Simulation summary

Within r2SCAN+rVV10, Sr2RhPt3Bi4 [P-4m2] is found to have an energy above hull (E_hull) of 72 meV atom⁻¹, a cohesion energy of 4.38 eV/atom, a DOS at the Fermi level of 0.58 per eV per atom, a bare Sommerfeld coefficient of 13.6 mJ/(mol K²), a D_calc of 11.31 g cm⁻³ and an energy of formation including the spin-orbit interaction of -0.475 eV/atom. Nb2W3 [I4/mmm] was studied in DFT (r2SCAN), where its energy above hull (E_hull) equals 8 meV atom⁻¹, its cohesion energy equals 7.41 eV/atom, its DOS at the Fermi level equals 0.47 per eV per atom, its bare Sommerfeld coefficient equals 5.55 mJ/(mol K²), its D_calc equals 14.72 g cm⁻³ and its energy of formation including the spin-orbit interaction equals -0.039 eV/atom. Within DFT (r2SCAN), Y5IrPd4 [P4/mmm] is found to have an energy above hull (E_hull) of 30 meV atom⁻¹, a cohesion energy of 5.30 eV/atom, a DOS at the Fermi level of 0.55 per eV per atom, a bare Sommerfeld coefficient of 13.0 mJ/(mol K²), a D_calc of 8.35 g cm⁻³ and an energy of formation including the spin-orbit interaction of -0.884 eV/atom. Ca3Mg2Zn [Cmcm] was studied in DFT (r2SCAN), where its energy above hull (E_hull) equals 95 meV atom⁻¹, its cohesion energy equals 1.91 eV/atom, its DOS at the Fermi level equals 0.72 per eV per atom, its bare Sommerfeld coefficient equals 10.20 mJ/(mol K²) and its D_calc equals 2.19 g cm⁻³. Within DFT (r2SCAN), Sc3AsSe [P21/m] is found to have an energy above hull (E_hull) of 76 meV atom⁻¹, a cohesion energy of 4.83 eV/atom, a DOS at the Fermi level of 0.52 per eV per atom, a bare Sommerfeld coefficient of 6.15 mJ/(mol K²) and a D_calc of 4.40 g cm⁻³. Zr6Bi2Te [Amm2] was studied in DFT (r2SCAN), where its energy above hull (E_hull) equals 53 meV atom⁻¹, its cohesion energy equals 5.02 eV/atom, its DOS at the Fermi level equals 0.74 per eV per atom, its bare Sommerfeld coefficient equals 15.66 mJ/(mol K²), its D_calc equals 8.57 g cm⁻³ and its energy of formation including the spin-orbit interaction equals -0.449 eV/atom. Within DFT (r2SCAN), ScMgPtGa [F-43m] is found to have an energy above hull (E_hull) of 84 meV atom⁻¹, a cohesion energy of 4.38 eV/atom, a DOS at the Fermi level of 0.45 per eV per atom, a bare Sommerfeld coefficient of 4.24 mJ/(mol K²), a D_calc of 8.06 g cm⁻³ and an energy of formation including the spin-orbit interaction of -0.803 eV/atom. CaPt6CuB2 [P6/mmm] was studied in DFT (r2SCAN), where its energy above hull (E_hull) equals 48 meV atom⁻¹, its cohesion energy equals 5.78 eV/atom, its DOS at the Fermi level equals 0.30 per eV per atom, its bare Sommerfeld coefficient equals 7.0 mJ/(mol K²), its D_calc equals 14.74 g cm⁻³ and its energy of formation including the spin-orbit interaction equals -0.505 eV/atom. Within DFT (r2SCAN), Sc2CuGe2 [P4/mbm] is found to have an energy above hull (E_hull) of 93 meV atom⁻¹, a cohesion energy of 4.63 eV/atom, a DOS at the Fermi level of 0.49 per eV per atom, a bare Sommerfeld coefficient of 5.75 mJ/(mol K²) and a D_calc of 5.67 g cm⁻³. Within DFT (r2SCAN), SrRh2GeP [I4mm] is found to have an energy above hull (E_hull) of 19 meV atom⁻¹, a cohesion energy of 4.95 eV/atom, a DOS at the Fermi level of 0.39 per eV per atom, a bare Sommerfeld coefficient of 4.55 mJ/(mol K²) and a D_calc of 6.89 g cm⁻³. Within DFT (r2SCAN), NbFeAl2 [P4/mmm] is found to have an energy above hull (E_hull) of 103 meV atom⁻¹, a cohesion energy of 4.85 eV/atom, a DOS at the Fermi level of 0.48 per eV per atom, a bare Sommerfeld coefficient of 4.48 mJ/(mol K²) and a D_calc of 5.91 g cm⁻³. Within DFT (r2SCAN), Sc2ZrGa4 [Immm] is found to have an energy above hull (E_hull) of 44 meV atom⁻¹, a cohesion energy of 4.22 eV/atom, a DOS at the Fermi level of 0.51 per eV per atom, a bare Sommerfeld coefficient of 8.40 mJ/(mol K²) and a D_calc of 5.77 g cm⁻³.